First-principles data

According to r²SCAN+rVV10 with HSE06 band edges, a LiF (100) (Fm-3m)/MgCN₂ (11-20) (R-3m) stack has a VBM of LiF relative to MgCN₂ of -4.12 eV and a CBM of LiF relative to MgCN₂ of 2.70 eV.

At the r²SCAN+rVV10 with HSE06 band edges level, P-4m2 AlGaAs2(112) [zincblende (110)] on Cmcm InBr(110) shows a VBM of AlGaAs₂ relative to InBr of 0.0407 eV and a CBM of AlGaAs₂ relative to InBr of 0.485 eV.

At the r²SCAN+rVV10 level, a CdSiAs₂ (110) (I-42d)/AlGaAs₂ (112) (P-4m2) [zincblende (110)] stack, fit 3 (remark: not checked against measurements) shows a VBM of CdSiAs₂ relative to AlGaAs₂ of 0.07 eV and a CBM of CdSiAs₂ relative to AlGaAs₂ of -0.18 eV.

According to r²SCAN+rVV10 with HSE06 band edges, a CaCl₂ (010) (Pnnm)/BaO (100) (Fm-3m) stack has a VBM of CaCl₂ relative to BaO of -4.69 eV and a CBM of CaCl₂ relative to BaO of -0.868 eV.

According to r²SCAN+rVV10 with HSE06 band edges, a WO₃ (001) (P4/nmm)/Cs₂SnCl₆ (100) (Fm-3m) stack has a VBM of WO₃ relative to Cs₂SnCl₆ of -1.38 eV and a CBM of WO₃ relative to Cs₂SnCl₆ of -3.63 eV.

According to r²SCAN+rVV10 with HSE06 band edges, a PbTe (100) (Fm-3m)/Rb₂CaH₄ (001) (I4/mmm) stack has a VBM of PbTe relative to Rb₂CaH₄ of 1.84 eV.

According to r²SCAN+rVV10 with HSE06 band edges, a HfS₃ (001) (P2₁/m)/LaCuOSe (100) (P4/nmm) stack has a VBM of HfS₃ relative to LaCuOSe of -1.00 eV and a CBM of HfS₃ relative to LaCuOSe of -1.68 eV.

At the r²SCAN+rVV10 with HSE06 band edges level, a Cu₂HgSiTe₄ (001) (I-42m)/MgO (100) (Fm-3m) stack shows a VBM of Cu₂HgSiTe₄ relative to MgO of 2.61 eV and a CBM of Cu₂HgSiTe₄ relative to MgO of -3.39 eV.

At the r²SCAN+rVV10 with HSE06 band edges level, a Bi₂O₃ (010) (P2₁/c)/GeSb₂Te₄ (0001) (R-3m) stack shows a VBM of Bi₂O₃ relative to GeSb₂Te₄ of -1.29 eV.

According to r²SCAN+rVV10 with HSE06 band edges, a TiP₂S₆ (110) (Fdd2)/ZrGeO₄ (001) (I4₁/a) stack has a VBM of TiP₂S₆ relative to ZrGeO₄ of 2.27 eV and a CBM of TiP₂S₆ relative to ZrGeO₄ of -1.23 eV.

At the r²SCAN+rVV10 with HSE06 band edges level, a TiO₂ (110) (P4₂/mnm)/BN (110) (F-43m) stack shows a VBM of TiO₂ relative to BN of -0.958 eV and a CBM of TiO₂ relative to BN of -3.38 eV.

According to r²SCAN+rVV10 with dielectric-dependent hybrid r²SCAN band edges, a CdSnAs₂ (100) (I-42d)/CdSnP₂ (100) (I-42d) stack, fit 2 (remark: not checked against measurements) has a VBM of CdSnAs₂ relative to CdSnP₂ of 0.42 eV and a CBM of CdSnAs₂ relative to CdSnP₂ of -0.68 eV.

At the r²SCAN+rVV10 with HSE06 band edges level, P42/mnm MgF2(100) on Pm-3m Mg3NF3(100) shows a VBM of MgF₂ relative to Mg₃NF₃ of -3.66 eV and a CBM of MgF₂ relative to Mg₃NF₃ of 0.49 eV.

At the r²SCAN+rVV10 with HSE06 band edges level, P42/mnm MgF2(110) on Ibam Ba2ZnBi2(110) shows a VBM of MgF₂ relative to Ba₂ZnBi₂ of -8.36 eV and a CBM of MgF₂ relative to Ba₂ZnBi₂ of 1.24 eV.

According to r²SCAN+rVV10 with HSE06 band edges, a Cu₃TaSe₄ (110) (P-43m)/GeSe (001) (Pnma) stack has a VBM of Cu₃TaSe₄ relative to GeSe of -0.30 eV and a CBM of Cu₃TaSe₄ relative to GeSe of 0.76 eV.

At the r²SCAN+rVV10 with HSE06 band edges level, a LiC (112) (Immm)/InSbS₃ (001) (Pnma) stack shows a VBM of LiC relative to InSbS₃ of -0.94 eV and a CBM of LiC relative to InSbS₃ of 1.56 eV.

At the r²SCAN+rVV10 with HSE06 band edges level, a BiOBr (001) (P4/nmm)/SnO (001) (P4/nmm) stack shows a VBM of BiOBr relative to SnO of -3.43 eV and a CBM of BiOBr relative to SnO of -0.878 eV.

According to r²SCAN+rVV10 with HSE06 band edges, a TaRuSb (110) (F-43m)/CaF₂ (110) (Fm-3m) stack has a VBM of TaRuSb relative to CaF₂ of 6.41 eV and a CBM of TaRuSb relative to CaF₂ of -1.84 eV.

At the r²SCAN+rVV10 with HSE06 band edges level, a BeTe (110) (F-43m)/AlInP₂ (112) (P-4m2) [zincblende (110)] stack (remark: not checked against measurements) shows a VBM of BeTe relative to AlInP₂ of 0.42 eV and a CBM of BeTe relative to AlInP₂ of 0.61 eV.

At the r²SCAN+rVV10 with HSE06 band edges level, a LaYO₃ (001) (Pnma)/CdSe (110) (F-43m) stack shows a VBM of LaYO₃ relative to CdSe of -0.84 eV and a CBM of LaYO₃ relative to CdSe of 4.13 eV.

In the lab, the interface of Si with Ge shows a valence band offset of 0.228 eV (in size, 298 K, n-Ge on p-Si heterojunction, capacitance-voltage) and a conduction band offset of 0.23 eV (in size, 298 K, n-Ge on p-Si heterojunction, capacitance-voltage). At the r²SCAN+rVV10 level, a Ge (111) (Fd-3m)/Si (111) (Fd-3m) stack (remark: not checked against measurements) shows a VBM of Ge relative to Si of 0.76 eV and a CBM of Ge relative to Si of 0.38 eV.

According to r²SCAN+rVV10 with HSE06 band edges, Pbam Ca2SnO4(010) on Cm ScAl3N4(010) [wurtzite (11-20)] has a VBM of Ca₂SnO₄ relative to ScAl₃N₄ of -2.27 eV and a CBM of Ca₂SnO₄ relative to ScAl₃N₄ of -2.84 eV.

At the r²SCAN+rVV10 with HSE06 band edges level, R-3m LiRhO2(10-14) on I-42d CuGaSe2(101) shows a VBM of LiRhO₂ relative to CuGaSe₂ of -0.619 eV and a CBM of LiRhO₂ relative to CuGaSe₂ of 1.40 eV.

According to r²SCAN+rVV10 with HSE06 band edges, an InAs (100) (F-43m)/CuAlTe₂ (001) (I-42d) stack, fit 2 (remark: not checked against measurements) has a VBM of InAs relative to CuAlTe₂ of -0.25 eV and a CBM of InAs relative to CuAlTe₂ of -2.07 eV.

According to HSE06 hybrid DFT, a Ge (100) (Fd-3m)/MgGeP₂ (001) (I-42d) stack (remark: this method missed its lab check) has a VBM of Ge relative to MgGeP₂ of 1.22 eV and a CBM of Ge relative to MgGeP₂ of -0.15 eV.

According to r²SCAN+rVV10 with HSE06 band edges, a WS₂ (0001) (P6₃/mmc)/CuInSe₂ (110) (I-42d) stack has a VBM of WS₂ relative to CuInSe₂ of 0.0734 eV and a CBM of WS₂ relative to CuInSe₂ of 0.836 eV.

At the r²SCAN+rVV10 with HSE06 band edges level, a Ba₂ZrO₄ (001) (I4/mmm)/CuGaO₂ (01-12) (R-3m) stack shows a VBM of Ba₂ZrO₄ relative to CuGaO₂ of -1.33 eV and a CBM of Ba₂ZrO₄ relative to CuGaO₂ of 0.84 eV.

At the r²SCAN+rVV10 with HSE06 band edges level, I-4 ZnAl2Te4(100) on Cmc21 Sr2Nb2O7(010) shows a VBM of ZnAl₂Te₄ relative to Sr₂Nb₂O₇ of 1.14 eV and a CBM of ZnAl₂Te₄ relative to Sr₂Nb₂O₇ of -0.72 eV.

At the r²SCAN+rVV10 with HSE06 band edges level, an Al₂O₃ (01-12) (R-3c)/ZnO₂H₂ (001) (P2₁2₁2₁) stack shows a VBM of Al₂O₃ relative to ZnO₂H₂ of 0.751 eV and a CBM of Al₂O₃ relative to ZnO₂H₂ of 4.02 eV.

According to r²SCAN+rVV10, an InP (110) (F-43m)/InGaP₂ (100) (P-4m2) [zincblende (110)] stack, fit 3 (remark: this method missed its lab check) has a VBM of InP relative to InGaP₂ of -0.05 eV and a CBM of InP relative to InGaP₂ of -0.38 eV.

At the r²SCAN+rVV10 with HSE06 band edges level, R-3m RbTmS2(10-11) on P42/mnm ZnF2(100) (remark: 4f levels left out) shows a VBM of RbTmS₂ relative to ZnF₂ of 4.12 eV and a CBM of RbTmS₂ relative to ZnF₂ of 1.14 eV.

At the r²SCAN+rVV10 with HSE06 band edges level, a SrN₂O₆ (110) (Pa-3)/CdSe (11-20) (P6₃mc) stack shows a VBM of SrN₂O₆ relative to CdSe of -3.41 eV and a CBM of SrN₂O₆ relative to CdSe of 0.914 eV.